Simulation summary

CeMnBr6 (cerium manganese bromide) (P-31m, no. 162) was studied in HSE06 hybrid DFT, where its largest magnitude of the magnetisation integrated over one Mn-centred atomic sphere equals 4.53 μB.

Within r2SCAN meta-GGA, intermetallic PtBe5 (F-43m, no. 216) is found to have an elastic constant C11 of 418 GPa, an elastic constant C12 of 52.1 GPa and an elastic constant C44 of 170 GPa.

Within r2SCAN meta-GGA, intermetallic LaMgSn (P4/nmm, no. 129) is found to have a La-projected spin moment magnitude from a calculation with spin-orbit coupling of 0.32 μB and a net spin moment μS from a spin-orbit calculation of 0.86 μB per formula unit.

Ca4BiSbS (I4mm, no. 107) was studied in r2SCAN+rVV10, where its electron effective mass in the ab plane equals 0.28 m0 and its electron mass parallel to the c-axis equals 1.1 m0.

The (010) surface of intermetallic LaCo2Zn5 (Immm, no. 71) (10.8 Å film) was studied in HSE06 hybrid DFT (remark: doubtful: it includes the strain energy of another functional's geometry), where its E_surf equals 1.16 J m-2.

Within HSE06 + spin-orbit coupling, the InAs/In0.1875Al0.1875Ga0.625As0.25Sb0.75 heterojunction on a (001) InP substrate is found to have an electron barrier from the first layer into the second layer of 0.925 eV, a hole barrier from the first layer into the second layer of -0.486 eV, a computed bandgap of the first layer of 0.319 eV and a computed bandgap of the second layer of 0.757 eV.

Within r2SCAN + spin-orbit coupling, CePtCl6 (cerium platinum chloride) (C2/m, no. 12) is found to have a valence-band spin splitting Δv of 0.00 meV, a coefficient α of the SOC-induced valence-band spin splitting of 0.00 eV Å, a spin splitting ΔCB of 0.00 meV and a conduction band spin splitting parameter αc of 0.00 eV Å.

Within r2SCAN+U, Ra2UF8 (radium uranium fluoride) (C2/m, no. 12) is found to have a density-of-states mass of conduction electrons of 13 m0, an effective density of states in the conduction band at 300 K of 1.2e+21 cm⁻³, a ΔE to next CB (same spin) of 0.08 eV, an energy separation to the opposite-spin conduction band minimum of 0.92 eV, a hole effective mass mh* of 23 m0 and a m*_DOS,h of 12 m0.

Within HSE06 hybrid DFT, Y2MgSe3 (I4/mmm) is found to have a computed electronic band gap of 0.00 eV.

Within HSE06 hybrid DFT, MgCd2ZnTe4 (R3m) is found to have a computed electronic band gap of 1.82 eV.

Within r2SCAN+rVV10, a Cu (110) contact to 1L-GaS is found to have an energy per unit area to separate the interface into unrelaxed slabs of 0.746 J m-2, an equilibrium interlayer distance deq of 2.18 angstrom, a work function Φ of the contact of 4.47 eV and a change in E_vac after adding the 2D layer of -0.384 eV.

Within r2SCAN+rVV10 with HSE06 band edges, the Nb_Sn defect in CdSnSbP (Cc, no. 9) is found to have an E(+/0) - E_VBM of 0.12 eV and an E_CBM - E(+/0) of 0.46 eV.